Ag2PbNpBr8 [P-1, #2] was studied in r2SCAN+U, where its cell volume V equals 405.8 Å³ and its number of atoms in the cell equals 12.
Within MACE-MPA-0 (machine-learned potential), CaAlBr6 [Fm-3m, #225] is found to have a cell volume V of 1292 Å³ and a number of atoms in the cell of 32.
Ga3GeSe2 [Immm, #71] was studied in r2SCAN-L, where its cell volume V equals 242.8 Å³, its number of atoms in the cell equals 12 and its volume per atom equals 20.24 Å³.
Within PET-OMAD-S (machine-learned potential), Rb2AgPS4 [P-1] is found to have a cell volume V of 426.1 Å³ and a number of atoms in the cell of 16.